With HSE06 hybrid DFT, we obtain for the point defect Clᵢ in SnO₂ glass (site average) (remark: this method missed its lab check; a learned potential made the glass) an energy separation from the vertical 0 → +1 level up to the conduction band edge of 2.38 eV. Calculations on the point defect Bi_Ta in Ta₂O₅ glass (site average) with HSE06 hybrid DFT (remark: this method missed its lab check; a learned potential made the glass) yield an energy separation from the vertical -1 → 0 level up to the conduction band edge of 4.52 eV, a vertical (Franck–Condon) -1 → -2 transition level above the VBM of 3.07 eV, an energy separation from the vertical -1 → -2 level up to the conduction band edge of 1.83 eV, a vertical (Franck–Condon) -2 → -1 transition level above the VBM of 0.39 eV and an energy separation from the vertical -2 → -1 level up to the conduction band edge of 4.50 eV.